First-principles data

At the r2SCAN+U level, K2GeVF6 (P-1) shows an electron effective mass mn* (density of states) of 2.0 m0, a conduction band effective density of states Nc at 300 K of 6.9e+19 cm^-3, a separation between the lowest conduction band and the next one of the same spin of 0.19 eV, an absolute energy difference between the majority- and minority-spin conduction band edges of 0.16 eV, an effective hole mass of 19 m0 and a hole density-of-states effective mass of 13 m0. According to r2SCAN, Sr2Cu3In (Fmmm) has a ΔEf of -0.12 eV/atom. According to PBEsol, SrMg2PtCd (I4mm) has an intrinsic resistivity at 300 K of 14.5 micro-ohm cm. At the r2SCAN with HSE06's shift level, amorphous In0.83Zn0.17O1.415 (remark: a learned potential made the glass) shows a refractive index (633 nm) of 2.171. According to r2SCAN, ErNiSi3 (Cmmm) has a bare intraband plasma frequency ħω_p of 4.31 eV, an unscreened plasma energy (minimum over polarisation directions) of 2.65 eV, a lowest-energy plasmon of 17.79 eV, a total solar absorptance of an opaque surface of 47 %, a visible light transmittance of a 10 nm film of 22 % and an energy width ΔE of the hyperbolic window of 0.00 eV. According to r2SCAN, Ti8GaC4 (I4/m) has a calculated Eg of 0.00 eV. At the r2SCAN+rVV10 level, the cubic GaP(110)/cubic Ge(110) interface shows a W_sep of 2.23 J m-2, a shortest distance across the interface of 2.37 Å and an interfacial dipole of 0.00933 eV. According to HSE06, Al2SiSe (I-42d) has a calculated Eg of 1.78 eV. According to r2SCAN, V3Cr2W7 (Immm) has a wavenumber of the lowest-lying optical phonon at the Brillouin zone centre (negative if imaginary) of 123.8 cm^-1. At the rev-vdW-DF2 level, ZrV2SnSe8 (P-3m1) (in the ferromagnetic phase) shows a net spin moment of 0.18 μB/atom. At the r2SCAN level, HgPbCl6 (R-3) shows a calculated direct gap Eg,dir of 0.988 eV. At the r2SCAN level, Ba4SrSb3O12 (Im-3m) shows a stiffness matrix element C11 of 248 GPa, a stiffness matrix element C12 of 66.8 GPa and a stiffness matrix element C44 of 63.5 GPa.